Calculated properties

orthorhombic Ba3CaSr [Cmcm, No. 63]
functional: r2SCAN
unit cell volume: 1175 Å³
number of atoms in the cell: 20

Mg4NiGa [I422]
functional: PET-OMat-S (machine-learned potential)
cell volume V (12 atoms): 221.6 Å³

YSeS [P21/c]
functional: r2SCAN
unit cell volume: 260.0 Å³
number of atoms in the cell: 12

cubic GaIn3Sb4 [P-43m, No. 215]
functional: PBE
cell volume V: 278.6 Å³
number of atoms in the cell: 8

tetragonal HgSTe4Zn4 [I-4, No. 82]
functional: Stillinger-Weber (force field)
unit cell volume: 549.2 Å³
number of formula units Z: 2

monoclinic HfO5W [Pm, No. 6]
functional: r2SCAN
unit cell volume: 180.7 Å³
number of atoms in the cell: 14

triclinic C16H6F10N2 [P-1, No. 2]
functional: r²SCAN+rVV10
cell volume V: 352.2 Å³
number of atoms in the cell: 34

orthorhombic Hg3PbS3Te [Pmn21, No. 31]
functional: r2SCAN
unit cell volume: 455.5 Å³
number of formula units Z: 2